Calculated properties

orthorhombic InIr$_2$Sr$_6$ in Immm, #71, 193Ir nuclear gamma resonance (NGR) spectrum by r²SCAN → mean isomer shift δ with respect to metallic iridium 1.84 mm/s
orthorhombic Ir$_3$Mo$_3$Rh$_2$ in Immm, #71, 193Ir nuclear gamma resonance (NGR) spectrum by r²SCAN → mean isomer shift δ with respect to metallic iridium 1.02 mm/s